DFT results

Ca2NiRu2 in R-3m, no. 166
functional: GGA-PBEsol
cell volume V (hexagonal axes): 376.4 Å³
number of atoms in the cell: 15

Ba4Sr12LaSbS16 in P-1, no. 2
functional: r2SCAN+rVV10
cell volume: 1974 Å³
number of formula units Z: 2
volume per atom: 29.03 Å³

Bi7O5F11 in C2
functional: r²SCAN
cell volume (46 atoms): 684.9 Å³

TiRh2 in P2/m, no. 10
functional: LDA
cell volume: 82.37 Å³
number of formula units Z: 2